First-principles data

## PdNi₂F₈ (#12), 300 K
r²SCAN+U results
a-axis phonon thermal conductivity κ_ph: 5.1 W/m-K
lattice thermal conductivity κ_l in the b direction: 6.3 W/m-K
κ_ph ∥ c: 4.5 W/m-K

## γ-lithium metaborate, 600 K
r²SCAN results
lattice contribution to the thermal conductivity: 15 W/m-K
isotopically pure κ_ph: 16 W/m-K
lattice thermal conductivity at a crystallite size of 100 nm: 11 W/m-K
lattice heat diffusivity: 3.2 mm²/s
C_V per unit volume: 4.78 MJ/(m³ K)
anharmonic phonon line width in % of frequency (heat-capacity-weighted average): 2.0

## MnSeO4 (Cmcm), at 300 K
r²SCAN+U results
a-axis phonon thermal conductivity κ_ph: 5.6 W/m-K
lattice thermal conductivity κ_l in the b direction: 3.6 W/m-K
κ_ph ∥ c: 4.2 W/m-K

## LVOP (#62), 300 K
r²SCAN+U results
lattice contribution to the thermal conductivity: 3.7 W/m-K
isotopically pure κ_ph: 3.7 W/m-K
lattice thermal conductivity at a crystallite size of 100 nm: 3.1 W/m-K
lattice heat diffusivity: 1.4 mm²/s
C_V per unit volume: 2.63 MJ/(m³ K)
anharmonic phonon line width in % of frequency (heat-capacity-weighted average): 3.3

## alpha-chromium sesquioxide, 600 K
r²SCAN+U results
lattice contribution to the thermal conductivity: 23 W/m-K
isotopically pure κ_ph: 23 W/m-K
lattice thermal conductivity at a crystallite size of 100 nm: 14 W/m-K
lattice heat diffusivity: 5.9 mm²/s
C_V per unit volume: 3.88 MJ/(m³ K)
anharmonic phonon line width in % of frequency (heat-capacity-weighted average): 1.1

## Eu2GeOsO8 (C2), at 300 K
r²SCAN results
a-axis phonon thermal conductivity κ_ph: 4.3 W/m-K
lattice thermal conductivity κ_l in the b direction: 3.0 W/m-K
κ_ph ∥ c: 4.4 W/m-K

## RhZrAs (#216), 300 K
r²SCAN results
lattice contribution to the thermal conductivity: 23 W/m-K
isotopically pure κ_ph: 23 W/m-K
lattice thermal conductivity at a crystallite size of 100 nm: 14 W/m-K
lattice heat diffusivity: 11 mm²/s
C_V per unit volume: 2.08 MJ/(m³ K)
anharmonic phonon line width in % of frequency (heat-capacity-weighted average): 0.31

## VCrInF₆ (#149), 300 K
r²SCAN+U results
lattice contribution to the thermal conductivity: 1.4 W/m-K
isotopically pure κ_ph: 1.4 W/m-K
lattice thermal conductivity at a crystallite size of 100 nm: 1.3 W/m-K
lattice heat diffusivity: 0.65 mm²/s
C_V per unit volume: 2.15 MJ/(m³ K)
anharmonic phonon line width in % of frequency (heat-capacity-weighted average): 3.4

## TiMg₃BaN₄ (#8), 600 K
r²SCAN results
lattice contribution to the thermal conductivity: 4.1 W/m-K
isotopically pure κ_ph: 4.1 W/m-K
lattice thermal conductivity at a crystallite size of 100 nm: 3.2 W/m-K
lattice heat diffusivity: 1.5 mm²/s
C_V per unit volume: 2.76 MJ/(m³ K)
anharmonic phonon line width in % of frequency (heat-capacity-weighted average): 2.6

## FrAuSiS3 (C2/m), at 300 K
r²SCAN+rVV10 results
lattice contribution to the thermal conductivity: 0.73 W/m-K
isotopically pure κ_ph: 0.75 W/m-K
lattice thermal conductivity at a crystallite size of 100 nm: 0.63 W/m-K
lattice heat diffusivity: 0.58 mm²/s
C_V per unit volume: 1.27 MJ/(m³ K)
anharmonic phonon line width in % of frequency (heat-capacity-weighted average): 2.5

## GaLaOSe₂ (#29), 600 K
r²SCAN results
a-axis phonon thermal conductivity κ_ph: 2.2 W/m-K
lattice thermal conductivity κ_l in the b direction: 1.1 W/m-K
κ_ph ∥ c: 2.6 W/m-K

## BiAlIrO6 (P-31c), at 600 K
r²SCAN results
a-axis phonon thermal conductivity κ_ph: 2.5 W/m-K
lattice thermal conductivity κ_l in the b direction: 2.5 W/m-K
κ_ph ∥ c: 2.2 W/m-K

## In₃MnMg₂S₈ (#12), 600 K
r²SCAN results
lattice contribution to the thermal conductivity: 2.2 W/m-K
isotopically pure κ_ph: 2.2 W/m-K
lattice thermal conductivity at a crystallite size of 100 nm: 1.5 W/m-K
lattice heat diffusivity: 1.2 mm²/s
C_V per unit volume: 1.85 MJ/(m³ K)
anharmonic phonon line width in % of frequency (heat-capacity-weighted average): 5.1

## ordered CaSe₀.₂₅S₀.₇₅ (#13), 600 K
r²SCAN results
lattice contribution to the thermal conductivity: 4.4 W/m-K
isotopically pure κ_ph: 4.5 W/m-K
lattice thermal conductivity at a crystallite size of 100 nm: 3.1 W/m-K
lattice heat diffusivity: 2.6 mm²/s
C_V per unit volume: 1.71 MJ/(m³ K)
anharmonic phonon line width in % of frequency (heat-capacity-weighted average): 2.1

## TaGaSrO₅ (#15), 600 K
r²SCAN results
lattice contribution to the thermal conductivity: 2.3 W/m-K
isotopically pure κ_ph: 2.3 W/m-K
lattice thermal conductivity at a crystallite size of 100 nm: 2.0 W/m-K
lattice heat diffusivity: 0.83 mm²/s
C_V per unit volume: 2.81 MJ/(m³ K)
anharmonic phonon line width in % of frequency (heat-capacity-weighted average): 5.6

## dialuminum trisulfide (#9), 600 K
r²SCAN results
a-axis phonon thermal conductivity κ_ph: 4.4 W/m-K
lattice thermal conductivity κ_l in the b direction: 3.4 W/m-K
κ_ph ∥ c: 5.8 W/m-K